Computed values

We ran DFT (r2SCAN) on Sn₅Pt₅Zr₄Sc in R3m and found that its shear modulus of elasticity is 59.7 GPa, its elastic modulus is 157 GPa, its ν is 0.31, its ρ is 10.1 g/cc, its B is 140 GPa and its universal elastic anisotropy index is 0.03.
When Fe₈Ti₃Sc in R3m is calculated with DFT (r2SCAN), the shear modulus of elasticity is 85.6 GPa, the elastic modulus is 213 GPa, the ν is 0.24, the ρ is 6.45 g/cc, the B is 137 GPa and the universal elastic anisotropy index is 0.15.